Calculated properties

Formula & Space group & Method & Result \\
\hline
Mo4Ir3Rh & I4/mmm & PET-OMAD-S (machine-learned potential) & conventional cell volume (Z = 2) 231.5 Å³ \\
MoRb2O2S2 & C2/c & HSE06 & conventional cell volume 756.8 Å³; number of formula units Z 4 \\
MnTe & P63/mmc & AM05 & conventional cell volume 86.47 Å³; number of formula units Z 2 \\
Al6CuRh & Fm-3m & PET-OMAD-S (machine-learned potential) & volume of the conventional unit cell (Z = 4) 460.6 Å³ \\